DFT results

| crystal | symmetry | theory | HSE06 Young's modulus [GPa] | shear modulus (HSE06) [GPa] | HSE06 bulk modulus [GPa] | specific Young's modulus [GPa cm³/g] |
|---|---|---|---|---|---|---|
| Co2 Mn3 O8 | Pmn2$_1$ | HSE | 186 | 71 | 167 | 35.6 |